Simulation summary

compound; space group; functional; result
ordered In0.4Ga0.2Al0.4As; Imm2; DFT (LDA); "conventional cell volume 485.0 Å³; number of atoms in the cell 20; volume per atom 24.25 Å³"
purple plague (AuAl2); -; revTPSS; "conventional cell volume 216.5 Å³; number of atoms in the cell 12; volume per atom 18.04 Å³"
ordered Hf0.25Ti0.75Si2; Amm2; DFT-PBEsol; cell volume (24 atoms) 346.5 Å³
BeCdSnO4; P-42c; DFT-HSE06; unit-cell volume (14 atoms) 189.4 Å³
NpN2; Fm-3m; DFT-HSE06; "unit cell volume 141.5 Å³; number of formula units Z 4"
ScInGaAlN4; P2/m; DFT-PBEsol; "conventional cell volume 82.88 Å³; number of formula units Z 1"
anti-bixbyite Mg3N2; -; DFT-r2SCAN; volume of the unit cell (Z = 16) 980.0 Å³
Zr2VGe2; P4/mbm; DFT-r2SCAN; "unit cell volume 179.4 Å³; number of atoms in the cell 10"